First-principles data

chalcopyrite AgAlSe2
functional: r2SCAN+rVV10
total magnetic moment per atom: 0.00 μ_B/atom

Sr2Zn3Ga4Sn (P-4m2)
functional: r2SCAN
volume-normalized absorption cross section of a small nanosphere in water (400–700 nm): 11 μm²/μm³
volume-normalized absorption cross section of a small nanosphere in water (700–1350 nm): 5.4 μm²/μm³

CSe2 (P4_2/mnm), 4.5 GPa
functional: r2SCAN+D3(BJ)
m_e*: 0.58 m_0

KMnTc2O8 (P-3m1)
functional: r2SCAN
T_Curie: 162 K
mean-field transition temperature T_MF: 265 K
Curie-Weiss temperature θ_CW: 265 K
energy width of the spin-wave spectrum: 52 meV

IrTeSe (Pnma), temperature: 300
functional: Boltzmann equation in r2SCAN
average κ_L at 300 K (BTE, r2SCAN): 14.82 W/(m·K)
lattice thermal conductivity along the least conductive direction at 300 K (r2SCAN): 7.93 W/(m·K)
κ_L,max/κ_L,min (r2SCAN, 300 K): 3.3
mode-averaged phonon linewidth normalized by frequency at 300 K with the r2SCAN meta-GGA: 0.3 %
relative coherence contribution to the lattice thermal conductivity at 300 K (BTE, r2SCAN): 0.74 %

Y3CoAlS7 (P63)
functional: r2SCAN shifted to the HSE06 gap
high-frequency dielectric constant ε_∞: 6.19

LaGaF6 (Fm-3m), n-type carriers
functional: r2SCAN+SOC
remark: The electrons are so heavy that they may hop rather than move in bands, which the calculation assumes
Seebeck coefficient at 600 K and a carrier concentration of 1e+18 cm⁻³: -877 μV/K
Seebeck coefficient at 600 K and a carrier concentration of 1e+19 cm⁻³: -679 μV/K
Seebeck coefficient at 600 K and a carrier concentration of 1e+20 cm⁻³: -481 μV/K
Seebeck coefficient at 600 K and a carrier concentration of 1e+21 cm⁻³: -284 μV/K

TlPbRuCl6 (P-31c)
functional: r2SCAN+rVV10
mean Bader atomic volume of thallium: 31.9 Å^3
mean Bader atomic volume of lead: 25.3 Å^3
mean Bader atomic volume of ruthenium: 13.5 Å^3
mean Bader atomic volume of chlorine: 31.2 Å^3

Ca7Sn3N2 (Cmmm)
functional: r2SCAN
stiffness coefficient c44: 41.5 GPa
stiffness coefficient c55: 45.6 GPa
stiffness coefficient c66: 46.0 GPa

KCeCu2P2 (P-3m1)
functional: r2SCAN
percentage of solar radiation absorbed by an opaque slab: 64 %
luminous transmittance of a 10 nm thick film: 39 %
hyperbolic bandwidth: 0.00 eV
average interband ε₂ between 800 and 2500 nm: 2.8

SrPdGa (P2_1/c)
functional: r2SCAN
ρ × λ (worst axis): 42.5 ×10⁻¹⁶ Ω m²

LaY2Al2O6N (I4mm)
functional: a learned potential, on a structure that the potential relaxed and DFT didn't
volume after relaxation with a machine-learning interatomic potential instead of DFT: 11.02 Å³/atom
E_f (MLIP energy and geometry, not DFT-relaxed): -3.426 eV per atom
ΔE_MLIP vs. competing phases (MLIP-relaxed, not DFT-relaxed): 75 meV atom⁻¹

Na2Zn3(SeO3)4·2H2O (C2/c)
functional: r2SCAN+rVV10
mean Bader atomic volume of sodium: 8.5 Å^3
mean Bader atomic volume of zinc: 9.7 Å^3
mean Bader atomic volume of hydrogen: 1.9 Å^3
mean Bader atomic volume of selenium: 16.6 Å^3
mean Bader atomic volume of oxygen: 15.5 Å^3

K2FeO4 (Pnma)
functional: r2SCAN+U shifted to the HSE06 gap
E_onset (direct absorption, α = 1/μm): 3.53 eV
calculated excess of the optical onset over the energy gap: 0.02 eV
E_onset (direct absorption, α = 10/μm): 3.67 eV
direct absorption coefficient at 589 nm: 0.00 per μm
photovoltaic efficiency limit of a 0.5 μm film from direct optical transitions: 1.2 %

CuAu (Pm-3m)
functional: r2SCAN
E_form: -0.05 eV per atom
measured: CuAu (phase not stated): formation enthalpy -4.46 kcal/mol (298.15 K)

Te2Se (R3m)
functional: r2SCAN+SOC
remark: The undoped crystal's own electrons and holes change the coefficient by 10 μV/K or more up to 10¹⁹ per cm³ at 600 K and up to 10²⁰ at 900 K, and the second set's often at heavier doping and lower temperature too. Those values, of which some even have their sign reversed, hang on the gap, and on giving electrons and holes the same relaxation time. r2SCAN usually makes a gap too narrow. HSE06 gives these bands a gap of 0.41 eV
undoped conductivity σ divided by scattering time τ at 300 K: 0.0045 ×10¹⁸ per Ω m s
undoped conductivity σ divided by scattering time τ at 600 K: 0.34 ×10¹⁸ per Ω m s
undoped conductivity σ divided by scattering time τ at 900 K: 2.1 ×10¹⁸ per Ω m s

D03 Fe3Al, Ag substitutional on Fe (Ag_Fe) (next to 8 Fe), 1 in every 24 substituted
functional: r2SCAN
remark: doubtful
total spin magnetic moment of the cell: 57.42 Bohr magnetons

Y2RhAg (P4/mmm)
functional: phonons alone in r2SCAN, at 300 K
electron λ_mfp (300 K, r2SCAN, any SOC correction applied): 8.5 nm
ρ_ph(300 K) from r2SCAN with any SOC correction: 12.81 uOhm cm

C7H7BrN2O (P-1)
functional: r2SCAN+rVV10 shifted to the HSE06 gap
E_onset (direct absorption, α = 1/μm): 3.60 eV
calculated excess of the optical onset over the energy gap: 0.12 eV
E_onset (direct absorption, α = 10/μm): 3.93 eV
direct absorption coefficient at 589 nm: 0.00 per μm
photovoltaic efficiency limit of a 0.5 μm film from direct optical transitions: 1.0 %

ordered K2NaP0.5As0.5 (P-6m2)
functional: r2SCAN
remark: without LO-TO splitting
highest Γ-point phonon frequency: 173 cm^-1

V10Si6N (P-31m)
functional: r2SCAN
shortest V–N bond length: 2.04 Å
shortest V–V distance: 2.39 Å
shortest V–Si bond length: 2.45 Å

Ti4Co3Cu (Pmmm)
functional: r2SCAN
stiffness coefficient c44: 43.4 GPa
stiffness coefficient c55: 91.3 GPa
stiffness coefficient c66: 91.1 GPa

K3LiHf2Te6 (C2/m)
functional: r2SCAN+rVV10
Hf quadrupolar coupling magnitude: 115 MHz
frequency of the uppermost Hf NQR line: 24.5 MHz

Sr2MnS3 (Pnma), T = 600 K
functional: r2SCAN
lattice contribution to the thermal conductivity parallel to a: 1.1 W/(m·K)
lattice thermal conductivity κ_l in the b direction: 1.5 W/(m·K)
phonon thermal conductivity parallel to c: 0.80 W/(m·K)